Compound & Space group & System & Theory & Result \\
\hline
tetragonal La5 Rh2 Sc1 Zn4 & I4mm, #107 & - & r2SCAN & average DOS within approximately ±0.4 eV of the Fermi level 0.812 states/eV per atom; highest zone-center phonon frequency of the computed cell 179.2 cm^-1 \\
monoclinic S2 Sc1 Y1 & Cm, #8 & - & BEEF-vdW & average DOS within approximately ±0.4 eV of the Fermi level 0.392 states/eV per atom \\
tetragonal Mn1 Rh2 Zr1 & P4/mmm, #123 & - & PBEsol & average DOS within approximately ±0.4 eV of the Fermi level 0.540 states/eV per atom; largest atomic spin magnetic moment 3.591 μB \\
Nb2CoIr & P4/mmm & - & HSE06 & average DOS within approximately ±0.4 eV of the Fermi level 0.739 states/eV per atom; highest zone-center phonon frequency of the computed cell 268.8 cm^-1; NbIr–NbCo mixing energy (P4/mmm endmembers as reference) 2.069 meV/atom \\
rhombohedral Fe1 La2 Mg1 S3 Se3 & R3, #146 & - & PBEsol & average DOS within approximately ±0.4 eV of the Fermi level 0.500 states/eV per atom; spin polarization P close to the Fermi level -59.77 %; largest atomic spin magnetic moment 1.467 μB; MgLa2FeS6–MgLa2FeSe6 mixing energy (R-3 endmembers as reference) 9.328 meV/atom \\
tetragonal Pt1 Rh5 & P4/mmm, #123 & lattice parameters set to Rh5Co values & HSE06 & average DOS within approximately ±0.4 eV of the Fermi level 0.907 states/eV per atom \\
cubic Co1 Ru1 Sc2 & Fm-3m, #225 & Al substitutional on Co (AlCo), sublattice concentration 1/8 & r2SCAN & average DOS within approximately ±0.4 eV of the Fermi level 0.475 states/eV per atom \\
rhombohedral Co1 Cu3 O8 Pt4 & R-3m, #166 & - & BEEF-vdW & average DOS within approximately ±0.4 eV of the Fermi level 0.728 states/eV per atom; spin polarization P close to the Fermi level -9.86 %; largest atomic spin magnetic moment 0.343 μB \\
monoclinic S1 Sb4 Sc6 Se1 & C2, #5 & - & WC & average DOS within approximately ±0.4 eV of the Fermi level 0.423 states/eV per atom \\
Fe2CoPt3 & Cmmm & at 5 GPa & r2SCAN & average DOS within approximately ±0.4 eV of the Fermi level 0.633 states/eV per atom; spin polarization P close to the Fermi level -52.83 %; largest atomic spin magnetic moment 3.295 μB \\
tetragonal Na2 O6 Ru1 Sc1 & P4/mmm, #123 & P4/mmm atomic arrangement with 67% mixed pairs & r2SCAN & average DOS within approximately ±0.4 eV of the Fermi level 0.344 states/eV per atom; spin polarization P close to the Fermi level 59.13 %; largest atomic spin magnetic moment 0.532 μB; energy relative to the Fm-3m ordering 62.54 meV/atom \\
hexagonal C1 N2 Nb2 W1 & P-6m2, #187 & neutral vacancy on the Nb sublattice (VNb), 24-atom supercell & r2SCAN & average DOS within approximately ±0.4 eV of the Fermi level 0.208 states/eV per atom \\
rhombohedral Au6 Sn1 Zn8 & R-3, #148 & Co substitutional on Zn (CoZn) (6-fold site), sublattice concentration 1/16 & r2SCAN & average DOS within approximately ±0.4 eV of the Fermi level 0.369 states/eV per atom; spin polarization P close to the Fermi level -28.97 %; total spin moment per cell 1.976 μB; largest atomic spin magnetic moment 2.003 μB \\
tetragonal Hf1 In2 Pt12 Zr1 & I4/mmm, #139 & (110) in-plane biaxial strain of +4.5% & r2SCAN+D3(BJ)-ATM & average DOS within approximately ±0.4 eV of the Fermi level 0.444 states/eV per atom; energy relative to the unstrained structure 45.40 meV/atom; mean in-plane stress σ_∥ (positive = tensile) 9.383 GPa \\
tetragonal Ga3 Ni2 V1 & P4/mmm, #123 & - & r2SCAN & average DOS within approximately ±0.4 eV of the Fermi level 0.481 states/eV per atom; highest zone-center phonon frequency of the computed cell 315.4 cm^-1 \\
cubic Ba1 Pd1 Sr3 & Pm-3m, #221 & - & r2SCAN+SOC & average DOS within approximately ±0.4 eV of the Fermi level 0.815 states/eV per atom \\
trigonal Mo2 Se8 Ti1 W1 & P3m1, #156 & ε_[11-20] = +2.4%, uniaxial & optB86b-vdW & average DOS within approximately ±0.4 eV of the Fermi level 0.181 states/eV per atom \\
δ-AuSn & P63/mmc & Si substituting for Sn, 6.25% Si & WC & average DOS within approximately ±0.4 eV of the Fermi level 0.333 states/eV per atom \\
tetragonal Bi2 Cd1 Sn1 & I-42d, #122 & - & r2SCAN & average DOS within approximately ±0.4 eV of the Fermi level 0.135 states/eV per atom \\
monoclinic Ag2 Si1 Te3 & Cm, #8 & shear strain of +6.75% between the [100] and [010] directions & r2SCAN & average DOS within approximately ±0.4 eV of the Fermi level 0.356 states/eV per atom; energy relative to the unstrained structure 2.112 meV/atom; tangential stress 0.326 GPa \\
NdPt2Ge2 & I4/mmm & - & PBEsol & average DOS within approximately ±0.4 eV of the Fermi level 1.865 states/eV per atom; spin polarization P close to the Fermi level 62.42 %; largest atomic spin magnetic moment 3.096 μB \\
Cu2AuAg6Sn3 & C2/m & - & r2SCAN & average DOS within approximately ±0.4 eV of the Fermi level 0.298 states/eV per atom; Hill-averaged shear modulus G_H 23.24 GPa; Young's modulus (Voigt–Reuss–Hill average) 64.62 GPa; highest zone-center phonon frequency of the computed cell 164.8 cm^-1; polycrystalline Poisson's ratio ν (Hill average) 0.390; polycrystalline longitudinal sound velocity 3.538 km/s \\
triclinic Al5 Ga4 Zn1 & P-1, #2 & Si substitutional on Ga (SiGa) (site 2 of 2), sublattice concentration 1/20 & PBEsol & average DOS within approximately ±0.4 eV of the Fermi level 0.367 states/eV per atom \\
trigonal In2 Se6 Sn3 & P-31m, #162 & - & r2SCAN & average DOS within approximately ±0.4 eV of the Fermi level 0.179 states/eV per atom \\
Ba2LaTi2O7 & I4/mmm & neutral Ti vacancy, 24-atom cell & MGGAC & average DOS within approximately ±0.4 eV of the Fermi level 0.479 states/eV per atom \\
trigonal neptunium trihydride & P-3m1, #164 & neutral vacancy on the Np sublattice (VNp), 48-atom supercell & HSE06 & average DOS within approximately ±0.4 eV of the Fermi level 0.146 states/eV per atom; spin polarization P close to the Fermi level -19.86 %; total spin moment per cell 2.703 μB; largest atomic spin magnetic moment 2.952 μB \\
TaW3SSe7 & Pm & - & HSE06 & average DOS within approximately ±0.4 eV of the Fermi level 0.192 states/eV per atom \\
Sc2TiInN & P4/mmm & - & LDA & average DOS within approximately ±0.4 eV of the Fermi level 0.707 states/eV per atom \\
monoclinic Cu1 S4 W1 & P2/c, #13 & at 6 gigapascals & HISS+SOC & average DOS within approximately ±0.4 eV of the Fermi level 0.355 states/eV per atom \\
rhombohedral Ir1 K1 Li6 O6 & R-3m, #166 & - & PBEsol & average DOS within approximately ±0.4 eV of the Fermi level 0.308 states/eV per atom; spin polarization P close to the Fermi level -73.07 %; largest atomic spin magnetic moment 0.971 μB \\
orthorhombic Au2 Ba3 O1 Sr1 & Cmmm, #65 & - & PBEsol & average DOS within approximately ±0.4 eV of the Fermi level 0.711 states/eV per atom \\
tetragonal Hf3 Ir2 Mn1 & P4/mmm, #123 & - & r2SCAN & average DOS within approximately ±0.4 eV of the Fermi level 0.425 states/eV per atom \\